1. RuIrB₂ (No. 187): r²SCAN Ru–B nearest-neighbor distance 2.18 angstrom, Ir–B nearest-neighbor distance 2.20 angstrom
2. TiV2B (Cmcm): r²SCAN volume 12 Å³/atom
3. TiAl₂ (No. 62): r²SCAN calculated density 3.56 g/cm3, cohesive energy Ec 4.39 eV per atom, D(EF) 0.445 per eV per atom; vs measured: TiAl2 (I41/amd): density = 3.512 g/cm³ (X-ray density)
4. V₄CuGaC₂ (No. 187): r²SCAN vanadium 3d density of states at the Fermi energy per eV per vanadium atom 0.99, copper 3d density of states at the Fermi energy per eV per copper atom 0.28, gallium 4s density of states at the Fermi energy per eV per gallium atom 0.004, gallium 4p density of states at the Fermi energy per eV per gallium atom 0.061, carbon 2p density of states at the Fermi energy per eV per carbon atom 0.039
5. C34H30N4O2 (P-1): r2SCAN+rVV10 shifted to the HSE06 gap n∞ 1.80, electronic part of the relative permittivity (εel) 3.23, optical constant n at 589 nm 1.85, long-wavelength birefringence 0.145, birefringence (λ = 589 nm) 0.162, Abbe number (νd) 22
6. Y₆PtCu₅ (No. 65): r²SCAN DOS at the Fermi level 0.56 per eV per atom
7. Ba₄Ir₃O₁₀ (No. 14): HSE mh* in the heaviest direction 39 m_0, mh* (DOS) 2.1 m_0, effective density of states in the valence band at 300 K 7.9e+19 per cm³
8. FrK₃Br₄ (No. 65): PET-MAD-S 1.6 (machine-learned potential) softest optical mode frequency at q = 0 (negative if unstable) 30.94 1/cm